Formula	Symmetry	Method	Remark	Result
CsNb3O6	P-62m	r2SCAN meta-GGA	-	volume of the unit cell 172.0 Å³; number of atoms in the cell 10
K2FeGe3Se8	P21	DFT (PBE)	-	volume of the unit cell 1729 Å³; number of formula units Z 4
TiRh4Zn2Ge	P4/mmm	r2SCAN meta-GGA	-	volume of the unit cell (8 atoms) 108.8 Å³
ZnN2	I4/mmm	RPBE	-	volume of the unit cell 127.1 Å³; number of atoms in the cell 6
BaSr6Mg6	Immm	r2SCAN meta-GGA	-	volume of the unit cell (Z = 2) 1039 Å³; volume per atom 39.95 Å³
W3Mo2S10	Cm	r2SCAN+D3(BJ)	-	volume of the unit cell 537.6 Å³; number of formula units Z 2
antifluorite distrontium silicide	-	r2SCAN meta-GGA	-	volume of the unit cell (Z = 4) 444.3 Å³
TaTi3Ru2Rh2Co4Al4	Fmm2	DFT (PBEsol)	-	volume of the unit cell 836.6 Å³; number of atoms in the cell 64
Cr2FeAl	F-43m	r2SCAN meta-GGA	-	volume of the unit cell 201.6 Å³; number of formula units Z 4
Ti3Mo4	I4/mmm	r2SCAN+D3(BJ)-ATM+SOC	-	volume of the unit cell 221.6 Å³; number of formula units Z 2; volume per atom 15.83 Å³
AgIn	P63/mmc	rSCAN	-	volume of the unit cell 91.19 Å³; number of atoms in the cell 4; volume per atom 22.80 Å³
Ti4Ru3Cu	Pmmm	DFT (PBEsol)	-	volume of the unit cell 112.7 Å³; number of atoms in the cell 8; volume per atom 14.09 Å³
Ga4Al2As3P3	C2	r2SCAN meta-GGA	-	volume of the unit cell 516.7 Å³; number of formula units Z 2
Sr2AlVO6	Fm-3m	r2SCAN meta-GGA	-	volume of the unit cell (40 atoms) 437.2 Å³
Ba2ZrTiO6	P4mm	rigid-ion Morse (force field)	doubtful	volume of the unit cell 137.7 Å³; number of formula units Z 1
ordered AlP0.2As0.6Sb0.2	Cm	PBE+D3(BJ)	-	volume of the unit cell 469.5 Å³; number of atoms in the cell 20